First-principles data

We ran r2SCAN on hexagonal gold indium antimonide Au2InSb (space group P-6m2) and found that its interband ε2 (3 eV) is 9.7 and its interband ε2 (5 eV) is 4.2.

When rhombohedral strontium calcium copper silicide SrCa2Cu2Si2 (space group R-3m) is calculated with r2SCAN, the interband ε2 (3 eV) is 7.6 and the interband ε2 (5 eV) is 5.3.

We ran r2SCAN on tetragonal intermetallic Sc3Mg12Zr (space group P4/mmm) and found that its interband ε2 (0.5 eV) is 80, its interband ε2 (0.75 eV) is 42, its interband ε2 (1 eV) is 25, its interband ε2 (1.25 eV) is 20, its interband ε2 (1.5 eV) is 20 and its interband ε2 (2 eV) is 16.

When orthorhombic hafnium zirconium antimonide HfZrSb (space group Pnma) is calculated with r2SCAN, the interband ε2 (3 eV) is 14 and the interband ε2 (5 eV) is 8.9.

When cubic intermetallic Y4CoGa12 (space group Im-3m) is calculated with r2SCAN, the interband ε2 (3 eV) is 20 and the interband ε2 (5 eV) is 7.4.

When tetragonal lanthanum nickel aluminum silicide La2Ni3AlSi4 (space group P-4m2) is calculated with r2SCAN, the interband ε2 (3 eV) is 15 and the interband ε2 (5 eV) is 13.

When tetragonal hafnium niobium silicide Hf2NbSi2 (space group P4/mbm) is calculated with r2SCAN, the interband ε2 (0.5 eV) is 43, the interband ε2 (0.75 eV) is 36, the interband ε2 (1 eV) is 31, the interband ε2 (1.25 eV) is 27, the interband ε2 (1.5 eV) is 24 and the interband ε2 (2 eV) is 18.

When orthorhombic holmium ruthenium germanide HoRuGe (space group Pnma) is calculated with r2SCAN, the interband ε2 (3 eV) is 14 and the interband ε2 (5 eV) is 9.7.

We ran r2SCAN on SrPd2AsP (space group I4/mmm) and found that its interband ε2 (0.5 eV) is 38, its interband ε2 (0.75 eV) is 29, its interband ε2 (1 eV) is 31, its interband ε2 (1.25 eV) is 17, its interband ε2 (1.5 eV) is 14 and its interband ε2 (2 eV) is 11.

We ran r2SCAN on tetragonal barium rhodium silicide BaRh4Si4 (space group I4/m) and found that its interband ε2 (0.5 eV) is 42, its interband ε2 (0.75 eV) is 40, its interband ε2 (1 eV) is 31, its interband ε2 (1.25 eV) is 26, its interband ε2 (1.5 eV) is 27 and its interband ε2 (2 eV) is 16.

When Ag2Zn3 (space group I4/mmm) is calculated with r2SCAN, the interband ε2 (3 eV) is 11 and the interband ε2 (5 eV) is 2.6.

We ran r2SCAN on LaAu6Al4 (space group P-6m2) and found that its interband ε2 (0.5 eV) is 79, its interband ε2 (0.75 eV) is 56, its interband ε2 (1 eV) is 38, its interband ε2 (1.25 eV) is 33, its interband ε2 (1.5 eV) is 30 and its interband ε2 (2 eV) is 19.

When rhombohedral Sc8CN3S4 (space group R-3m) is calculated with r2SCAN, the interband ε2 (3 eV) is 4.8 and the interband ε2 (5 eV) is 7.9.

We ran r2SCAN on L21 Au2MnIn and found that its interband ε2 (3 eV) is 8.6 and its interband ε2 (5 eV) is 5.9.

We ran r2SCAN on AgAuZn5 (space group P4/mmm) and found that its interband ε2 (0.5 eV) is 34, its interband ε2 (0.75 eV) is 45, its interband ε2 (1 eV) is 49, its interband ε2 (1.25 eV) is 30, its interband ε2 (1.5 eV) is 25 and its interband ε2 (2 eV) is 18.

When orthorhombic yttrium rhodium silicide YRh3Si2 (space group Imma) is calculated with r2SCAN, the interband ε2 (0.5 eV) is 33, the interband ε2 (0.75 eV) is 45, the interband ε2 (1 eV) is 37, the interband ε2 (1.25 eV) is 27, the interband ε2 (1.5 eV) is 25 and the interband ε2 (2 eV) is 22.

We ran r2SCAN on tetragonal magnesium cobalt nickel carbide MgCo2NiC (space group P4/mmm) and found that its interband ε2 (3 eV) is 8.3 and its interband ε2 (5 eV) is 7.1.

When Zr10GeBi6 (space group P-31m) is calculated with r2SCAN, the interband ε2 (0.5 eV) is 66, the interband ε2 (0.75 eV) is 40, the interband ε2 (1 eV) is 39, the interband ε2 (1.25 eV) is 33, the interband ε2 (1.5 eV) is 25 and the interband ε2 (2 eV) is 19.

We ran r2SCAN on cubic yttrium sulfide Y7S8 (space group Fm-3m) and found that its interband ε2 (0.5 eV) is 13, its interband ε2 (0.75 eV) is 8.3, its interband ε2 (1 eV) is 5.0, its interband ε2 (1.25 eV) is 2.4, its interband ε2 (1.5 eV) is 1.3 and its interband ε2 (2 eV) is 1.0.

When SrPd2InSi (space group P4/nmm) is calculated with r2SCAN, the interband ε2 (3 eV) is 5.0 and the interband ε2 (5 eV) is 5.4.

When monoclinic intermetallic SrAu6In2Al2 (space group C2/m) is calculated with r2SCAN, the interband ε2 (3 eV) is 8.6 and the interband ε2 (5 eV) is 4.5.

When monoclinic intermetallic Pd3Au2Al4 (space group C2/m) is calculated with r2SCAN, the interband ε2 (0.5 eV) is 92, the interband ε2 (0.75 eV) is 68, the interband ε2 (1 eV) is 18, the interband ε2 (1.25 eV) is 8.2, the interband ε2 (1.5 eV) is 5.0 and the interband ε2 (2 eV) is 5.9.

When Y4NiAl12 (space group Im-3m) is calculated with r2SCAN, the interband ε2 (3 eV) is 18 and the interband ε2 (5 eV) is 8.4.

When monoclinic magnesium manganese tantalum nitride Mg2MnTaN4 (space group P2/m) is calculated with r2SCAN, the interband ε2 (0.5 eV) is 4.4, the interband ε2 (0.75 eV) is 2.7, the interband ε2 (1 eV) is 3.5, the interband ε2 (1.25 eV) is 3.7, the interband ε2 (1.5 eV) is 1.6 and the interband ε2 (2 eV) is 2.7.

We ran r2SCAN+rVV10 on monoclinic strontium magnesium arsenide Sr3Mg2As4 (space group C2/m) and found that its interband ε2 (3 eV) is 8.3 and its interband ε2 (5 eV) is 9.2.

When tetragonal intermetallic Sr2Au3ZnAl4 (space group P-4m2) is calculated with r2SCAN, the interband ε2 (3 eV) is 6.5 and the interband ε2 (5 eV) is 5.7.

We ran r2SCAN on tetragonal lanthanum yttrium iridium silicide LaYIr4Si4 (space group P4/mmm) and found that its interband ε2 (3 eV) is 12 and its interband ε2 (5 eV) is 10.

We ran r2SCAN on tetragonal Ni8PtSi4B2 (space group I-42m) and found that its interband ε2 (3 eV) is 12 and its interband ε2 (5 eV) is 8.6.

We ran r2SCAN on Sr5In4 (space group C2/m) and found that its interband ε2 (3 eV) is 6.0 and its interband ε2 (5 eV) is 4.4.

We ran r2SCAN on YCuPO (space group P4/nmm) and found that its interband ε2 (3 eV) is 2.1 and its interband ε2 (5 eV) is 9.0.

We ran r2SCAN on orthorhombic intermetallic V6MoRu (space group Amm2) and found that its interband ε2 (0.5 eV) is 92, its interband ε2 (0.75 eV) is 62, its interband ε2 (1 eV) is 46, its interband ε2 (1.25 eV) is 41, its interband ε2 (1.5 eV) is 38 and its interband ε2 (2 eV) is 30.

We ran r2SCAN on orthorhombic intermetallic Ba3AuIn (space group Fmmm) and found that its interband ε2 (3 eV) is 5.4 and its interband ε2 (5 eV) is 4.6.